Calculated properties

PBEsol, with HSE06's band energies run on 2H-LiTaSe2 (P63/mmc), carriers: electrons finished: acoustic phonons' share of the electrons' resistance, to the nearest 5% = 20 %, electrons' density-of-states mass on HSE06's bands = 1.54 mₑ